r2SCAN run on Y2ScCu (Pnma) finished: mean atoms-in-molecules (AIM) basin volume for Y = 21.4 Å^3, mean atoms-in-molecules (AIM) basin volume for Sc = 18.6 Å^3, mean atoms-in-molecules (AIM) basin volume for Cu = 35.5 Å^3